Simulation summary

Calculations on Rb₂Ca₂O₃ (space group P2₁/c, #14) with r2SCAN meta-GGA yield a hole eff. mass (14° from [101]) of 5.9 m0, a hole eff. mass (11° from [101̄]) of 8.2 m0 and an effective hole mass parallel to b of 12 m0.

With SCAN+rVV10, we obtain for Ba₂Cu₂PAs (space group P6̄m2, #187) an electronic density of states near the Fermi level (within about 0.2 eV) of 0.104 states/eV per atom.